Simulation summary

strontium uranium oxide (SrUO₄) (Cmmm) was studied in r²SCAN, where its total spin moment equals 0.00 μB/formula unit.
Li₅GaGe₂O₈ (P2₁) was studied in r²SCAN, where its net magnetic moment equals 0.00 μB/formula unit.
K3WO5 (C2/c) was studied in r2SCAN+U, where its total magnetic moment equals 1.00 μB/formula unit.
Within PBEsol, Gd2SiWO8 (I-4) (remark: another spin order may be lower) is found to have a magnetic moment per formula unit of 14.00 μB.
K2BaMnV2O8 (P-3m1) was studied in EV93, where its total magnetization equals 5.00 μB per formula unit.
Within r²SCAN, ZrGaAl₆ intermetallic (Cmmm) is found to have a net magnetic moment of 0.00 μB per formula unit.
Within HSE06, strontium copper oxide (SrCu₂O₄) (Cmmm) is found to have a net magnetic moment of 0.00 μB per formula unit.
Within r²SCAN, Pt₂InSn₂ intermetallic (P6₃/mmc) is found to have a total spin moment of 0.00 μB per formula unit.